Simulation summary

Compound, Space group, Theory, Result
Ag3O, P-31m, r2SCAN meta-GGA, "intraband plasma frequency 1.76 eV; vF,rms 3.52 ×10⁵ m/s; product of electrical resistivity ρ and carrier mean free path λ 63.1 ×10⁻¹⁶ Ω m²; min. plasma freq. 1.59 eV; largest intraband plasma frequency 2.04 eV; resistivity scaling figure of merit ρλ for the best axis 52.0 ×10⁻¹⁶ Ω m²"
ZnRh3, Pm-3m, HSEsol+SOC, density of states within about 0.2 eV of the Fermi energy 0.646 states/eV per atom; average band velocity magnitude at EF 5.191 10⁵ m/s
Ru4Ti3Sb2, R3m, r2SCAN meta-GGA, theoretical direct band gap 0.86 eV
Au3CuY3, Imm2, r2SCAN meta-GGA, N(EF) with SOC 0.58 per eV per atom